Simulation summary

According to HSE06 + SOC, n-type carriers in Zn2In2S5 (R3m) has a Seebeck coefficient at 600 K (doping 1e+18 per cm³) of -384 μV/K, a Seebeck coefficient at 600 K (doping 1e+19 per cm³) of -197 μV/K and a Seebeck coefficient at 600 K (doping 1e+20 per cm³) of -64 μV/K.
According to r2SCAN + SOC, n-type carriers in CdZnGe2As4 (I-4) (remark: The undoped crystal's own electrons and holes change the coefficient by 10 μV/K or more up to 10¹⁸ per cm³ at 600 K and up to 10¹⁸ at 900 K, and the second set's often at heavier doping and lower temperature too. Those values hang on the gap, and on giving electrons and holes the same relaxation time. r2SCAN usually makes a gap too narrow. HSE06 gives these bands a gap of 0.69 eV) has a Seebeck coefficient at 600 K (doping 1e+18 per cm³) of -164 μV/K and a Seebeck coefficient at 600 K (doping 1e+19 per cm³) of -77 μV/K.
According to HSE06 + SOC, electrons in Ba2SnSbAs (P21/m) has a Seebeck coefficient at 600 K (doping 1e+18 per cm³) of -236 μV/K, a Seebeck coefficient at 600 K (doping 1e+19 per cm³) of -233 μV/K and a Seebeck coefficient at 600 K (doping 1e+20 per cm³) of -92 μV/K.
At the r2SCAN + SOC level, n-type carriers in ordered BeTe0.5Se0.5 (I-42d) shows a Seebeck coefficient at 600 K (doping 1e+18 per cm³) of -567 μV/K, a Seebeck coefficient at 600 K (doping 1e+19 per cm³) of -370 μV/K, a Seebeck coefficient at 600 K (doping 1e+20 per cm³) of -183 μV/K and a Seebeck coefficient at 600 K (doping 1e+21 per cm³) of -54 μV/K.